Computed values

| Formula | Space group | Method | Remark | Result |
|---|---|---|---|---|
| monoclinic MnSb$_4$Se$_7$ | Cm | r²SCAN+rVV10 | - | hole density of states mass 0.58 m_e; effective density of valence states at 300 K 1.1e+19 per cm³; distance to the next valence band of its spin 0.17 eV |
| tetragonal Sr$_2$Pt$_3$AgSi$_4$ | P$\bar{4}$m2 | DFT-r2SCAN | metallic, and in good metals electrons carry most of the heat | bulk over shear modulus 2.36; longitudinal sound speed 4.61 km/s; transverse sound speed 2.40 km/s; mean sound speed 2.68 km/s; Debye temperature 301 K; minimum lattice thermal conductivity 0.74 W/(m K) |